First-principles data

r²SCAN+rVV10 predicts that ordered GeTe0.25Se0.75 (Pmn2_1) has an enthalpy of formation of -0.12 eV per atom.